r²SCAN predicts that the (001) CuMnFeS4 surface (space group P4_122) (Cu termination above S) has a work function Φ of 5.71 eV. r²SCAN predicts that Li3Mn2PuSe6 (space group C2/m) has a net spin moment of 1.08 μB/atom. r²SCAN gives Ba3Pd2Au4 (space group C2/m) a DOS at E_F with SOC of 0.34 per eV per atom. r²SCAN predicts that Ti2Ni2SiGe (space group P21/m) (at 8 GPa) has a unit-cell parameter a of 6.086 Å, a lattice constant b of 3.627 Å, a c of 6.955 Å, a ρ_calc of 6.788 g/cm³ and a mean nearest-neighbour (NN) spacing of 2.373 Å. r2SCAN+rVV10 gives RbLiPbCl6 (space group P312) an EFG tensor eigenvalue V_zz for Rb of -2.82 ×10²¹ V/m², an electric field gradient asymmetry η at the rubidium nucleus of 0.00, a magnitude of e²qQ/h at the Rb site of 9.11 MHz, a highest ν_NQR(Rb) of 4.55 MHz, an EFG tensor eigenvalue V_zz for Li of 0.00 ×10²¹ V/m² and an EFG tensor eigenvalue V_zz for Pb of -0.52 ×10²¹ V/m². r²SCAN predicts that YRhIn4Ga (space group P4/mmm) has a ρλ along the worst axis of 23.4 ×10⁻¹⁶ Ω m². r²SCAN gives the (001) beta-NbH surface (Nb termination above H) a work function Φ of 4.58 eV. r²SCAN predicts that Sc4SiSe3 (space group P2/c) has a ΔH_f of -1.62 eV/atom. r2SCAN+rVV10 predicts that Cs3BiCl6 (space group C2/c) has a n(Cs 5p) per atom summed over filled states of 6.0, a normalized first moment of the occupied Cs 5p projected density of states about the VBM of -6.56 eV, a n(Bi 6s) per atom summed over filled states of 2.0, a normalized first moment of the occupied Bi 6s projected density of states about the VBM of -8.73 eV, a n(Bi 6p) per atom summed over filled states of 1.8 and a n(Cl 3p) per atom summed over filled states of 5.6. GGA-PBEsol gives YTi3 (space group Cmcm) a lowest q = 0 optical phonon frequency ν_opt (minus sign if imaginary) of 84.81 cm⁻¹, an electron-phonon coupling parameter of 0.461 and a conduction-electron mean free path at 300 K of 2.818 nm. HSEsol gives Sn substituting for In in Mg7In (space group Fm-3m) (1 in 8) a D(E) averaged from about 0.4 eV below to about 0.4 eV above E_F of 0.357 states/eV per atom. r²SCAN gives MgTaIr2 (space group Pmmm) a ΔH_f of -0.62 eV/atom. r2SCAN+rVV10 predicts that amorphous Ta50Bi26Al14W10 oxide (remark: a learned potential made the glass) has a volumetric mass density of 7.082 g/cm³, a tensile modulus of 64.560 GPa, a mean coordination of the cations of 5.380, an average bond length of 2.020 Å and an energy of formation ΔE_f of -2.612 eV/atom. r2SCAN with HSE06 band edges gives cobalt replacing magnesium (Co(Mg)) in MgAl2TiO6 (space group R3) a zero-phonon energy for electron capture at a centre of charge +2 of 4.02 eV, a reorganisation energy λ for electron capture by a centre of charge +2 of 0.72 eV, a mean phonon energy E_ph for capture of an electron by the +2 charge state of 80 meV and an emission peak energy for radiative electron capture in charge state +2 of 3.30 eV. GAM gives neutral interstitial sulfur (S(i)) in Pd3AgS4 (space group P4_2/m) (32-atom cell, from the pure elements) (remark: doubtful: it includes the strain energy of another functional's geometry) a formation enthalpy of 1.91 eV. HSE06 gives MnGaSe3 (space group Pnma) a theoretical bandgap E_g for a single spin orientation of 2.77 eV. r²SCAN gives SrMg9Zn2 (space group I4_1/amd) an average Bader charge of Sr of 1.29 e and an average Bader charge of Zn of -3.99 e. r²SCAN predicts that CaCu2AgAl2 (space group Cmmm) has a n(Cu 3d) per atom summed over filled states of 9.7, a centroid of the occupied Cu 3d PDOS (E_F = 0) of -3.41 eV, a n(Ag 4d) per atom summed over filled states of 9.8, a centroid of the occupied Ag 4d PDOS (E_F = 0) of -5.48 eV, a n(Al 3p) per atom summed over filled states of 2.8 and a centroid of the occupied Al 3p PDOS (E_F = 0) of -3.16 eV. GGA-PBEsol predicts that the (210) Ta6InSb surface (space group Pm-3) has a surface energy σ of 2.33 J m⁻². PET-OMat-S (machine-learned potential) gives SrB6 (space group Pm-3m) (on the lattice of CaB6) a polycrystalline P-wave velocity of 9.510 km s⁻¹, a shear sound speed (polycrystalline) of 5.878 km s⁻¹ and a θ_D from the mean sound velocity of 890.6 K. Experiment gives unstrained SrB6 (Pm-3m) a Debye temperature of 889 K. r²SCAN gives Sr2La4Mg2RuO12 (space group I4/mmm) a magnitude of e²qQ/h at the Mg site of 15.5 MHz and a highest ν_NQR(Mg) of 4.66 MHz. r²SCAN predicts that ScTa2Fe9 (space group R-3m) has a site-projected magnetic moment of Sc of -0.42 μ_B and a site-projected magnetic moment of Ta of -0.64 μ_B. HSE06 predicts that CdSnGe2Cl8 (space group P-1) has a theoretical E_g^dir of 3.59 eV, a theoretical band gap including spin-orbit coupling of 3.33 eV and a theoretical direct band gap with SOC of 3.57 eV. r²SCAN predicts that Pd3Au2In8 (space group Cmmm) has a ρλ along the worst axis of 14.6 ×10⁻¹⁶ Ω m². r²SCAN gives Mn2IrGa (space group P4/mmm) an unscreened plasma frequency of 4.07 eV, a root mean square (RMS) electron velocity on the Fermi surface of 4.25 ×10⁵ m/s, a ρ_0 × λ of 13.9 ×10⁻¹⁶ Ω m², a minimum plasma energy ħω_p of 3.26 eV, a largest principal value of ω_p of 4.42 eV and a ρλ along the most favorable axis of 12.5 ×10⁻¹⁶ Ω m². GGA-PBEsol predicts that SrCrFeP2 (space group I-4m2) (remark: without LO-TO splitting) has a highest Γ-point phonon frequency of 427 cm⁻¹. HSE06 predicts that Hg substituting for In (site 4 of 5) in In7GaP6Sb2 (space group Cm) (1 in 14) has a theoretical largest energy gap near the Fermi level of 0.695 eV and a theoretical energy of the lowest unoccupied state relative to the highest occupied state of 0.000 eV. HSE06 predicts that ceria (CeO2) (+1.5% biaxial strain in the (111) plane, other dimensions held) has a theoretical bandgap energy of 3.48 eV. Measurements on unstrained CeO2 (Fm-3m) find a band gap of 3.2 eV (bulk). r2SCAN with HSE06's shift gives amorphous gallium-tin-tellurium (30 at.% Ga, 6 at.% Sn and 64 at.% Te) (remark: a learned potential made the glass; this method failed a lab check: Tauc gap, between like materials) a theoretical optical band gap E_g from the Tauc plot of 0.789 eV. r2SCAN+rVV10 predicts that K2TcI4Cl2 (space group C2/m) has an electron effective mass along b of 3.6 m_0 and an effective electron mass in the c direction of 5.5 m_0. r²SCAN predicts that CaAg4P2 (space group R-3m) has an absorptive part of the interband relative permittivity at 0.5 eV of 8.3, an absorptive part of the interband relative permittivity at 0.75 eV of 4.8, an absorptive part of the interband relative permittivity at 1 eV of 3.9, an absorptive part of the interband relative permittivity at 1.25 eV of 4.1, an absorptive part of the interband relative permittivity at 1.5 eV of 5.5 and an absorptive part of the interband relative permittivity at 2 eV of 20. r2SCAN+rVV10 predicts that Pnma TiSi(210) on R3m Sb2TeSe2(0001) (remark: this method failed a lab check: work of separation) has an interface separation energy of 0.63 J m⁻².